{"compound": "HfZrTi2N4", "space_group": "Pmm2, orthorhombic", "method": "PBEsol", "cell volume V [Å³]": 83.79, "number of formula units Z": 1}
{"compound": "Sn4Te3Se", "space_group": "Pm-3m, cubic", "method": "LDA", "unit-cell volume [Å³]": 237.3, "number of formula units Z": 1, "volume per atom [Å³]": 29.67}
{"compound": "Ba5Lu2Hf5O18", "space_group": "P3, trigonal", "method": "HSE06", "cell volume V (30 atoms) [Å³]": 433.2, "volume per atom [Å³]": 14.44}
{"compound": "ScTiCo4Al2", "space_group": "P4/mmm, tetragonal", "method": "r2SCAN", "conventional cell volume [Å³]": 102.2, "number of atoms in the cell": 8}
{"compound": "Na7CrP4", "space_group": "Pmn21", "method": "PBE", "cell volume V [Å³]": 521.3, "number of formula units Z": 2}
{"compound": "Ni4GeSi3", "space_group": "P21", "method": "PBE", "unit cell volume [Å³]": 191.6, "number of formula units Z": 2}
{"compound": "Mg2SnSiN4", "space_group": "Ama2, orthorhombic", "method": "PBEsol", "volume of the unit cell [Å³]": 391.4, "number of formula units Z": 4}
{"compound": "SnReS3Se", "space_group": "C2/m, monoclinic", "method": "r2SCAN+D3(BJ)", "conventional cell volume (Z = 4) [Å³]": 501.7}
{"compound": "Ag2GeTeS2", "space_group": "Cmc2_1, orthorhombic", "method": "r2SCAN+rVV10", "unit cell volume [Å³]": 594.2, "number of atoms in the cell": 24, "volume per atom [Å³]": 24.76}
{"compound": "Li2TaNbN4", "space_group": "C2/m, monoclinic", "method": "PBE", "cell volume V [Å³]": 169.2, "number of formula units Z": 2}
{"compound": "Gd3CuGeS7", "space_group": "P6_3, hexagonal", "method": "PBE+U", "cell volume V [Å³]": 507.1, "number of formula units Z": 2}
{"compound": "KLiBeTe2", "space_group": "P3m1, trigonal", "method": "LAK", "unit-cell volume [Å³]": 139.5, "number of formula units Z": 1}
{"compound": "ordered Sn0.375Ge0.625", "space_group": "R3, rhombohedral", "method": "PBE", "unit cell volume (hexagonal axes, 24 atoms) [Å³]": 608.5}
{"compound": "LaPd2In2", "space_group": "I4/mmm, tetragonal", "method": "r2SCAN", "unit-cell volume [Å³]": 227.6, "number of formula units Z": 2}
{"compound": "HgGeO3", "space_group": "R-3c, rhombohedral", "method": "MACE-MPA-0 (machine-learned potential)", "unit cell volume (hexagonal axes) [Å³]": 340.8, "number of atoms in the cell": 30}
{"compound": "SrS3", "space_group": "P-421m", "method": "r2SCAN+D3(BJ)", "unit cell volume [Å³]": 176.0, "number of formula units Z": 2}
{"compound": "InTe (indium monotelluride)", "space_group": "Fm-3m, cubic", "method": "LDA", "volume of the unit cell [Å³]": 226.8, "number of formula units Z": 4}
{"compound": "Nb3In", "space_group": "Pm-3n, cubic", "method": "r2SCAN+SOC", "unit cell volume (Z = 2) [Å³]": 149.6}
{"compound": "CrVO4-type vanadium(III) phosphate", "method": "r2SCAN+U", "unit cell volume (24 atoms) [Å³]": 258.2, "volume per atom [Å³]": 10.76}
{"compound": "BaZnOS", "space_group": "P3m1", "method": "MACE-MPA-0 (machine-learned potential)", "cell volume V (Z = 1) [Å³]": 88.33}
{"compound": "AgNO3 (silver nitrate)", "space_group": "R3c, rhombohedral", "method": "MS0", "volume of the unit cell (hexagonal axes) [Å³]": 402.1, "number of formula units Z": 6}
{"compound": "CoIr2S5", "space_group": "C2/c, monoclinic", "method": "HSE06+D3", "unit cell volume [Å³]": 497.6, "number of formula units Z": 4}
{"compound": "AgGaSeTe", "space_group": "R3m, rhombohedral", "method": "LDA", "volume of the unit cell (hexagonal axes) [Å³]": 292.6, "number of atoms in the cell": 12}
{"compound": "Pb5S2Se3", "space_group": "R-3m", "method": "r2SCAN", "unit cell volume (hexagonal axes) [Å³]": 842.4, "number of formula units Z": 3}
{"compound": "NiIr2Zn5", "space_group": "Pbam, orthorhombic", "method": "r2SCAN+rVV10", "volume of the unit cell (16 atoms) [Å³]": 207.5}
{"compound": "ZnCoF5", "space_group": "P2_1/c, monoclinic", "method": "r2SCAN+U", "unit cell volume (Z = 4) [Å³]": 332.6}
{"compound": "double perovskite Cs2AgAsCl6", "method": "vdW-DF-cx", "volume of the unit cell (Z = 4) [Å³]": 1122}
{"compound": "BiFeInTe4", "space_group": "P-1, triclinic", "method": "r2SCAN+rVV10", "unit-cell volume [Å³]": 889.6, "number of formula units Z": 4}
{"compound": "Ba3Sc4O9", "space_group": "R-3, rhombohedral", "method": "PET-MAD-S 1.6+D3(BJ) (machine-learned potential)", "cell volume V (hexagonal axes, Z = 3) [Å³]": 682.2}
{"compound": "cubic Ag2O", "space_group": "Pn-3m", "method": "r2SCAN", "conventional cell volume [Å³]": 107.6, "number of atoms in the cell": 6}
{"compound": "ZrMoCu6", "space_group": "Pmm2, orthorhombic", "method": "PBE", "volume of the unit cell (8 atoms) [Å³]": 110.0}
{"compound": "CaZnIn", "space_group": "I4/mmm", "method": "LDA", "cell volume (12 atoms) [Å³]": 279.0}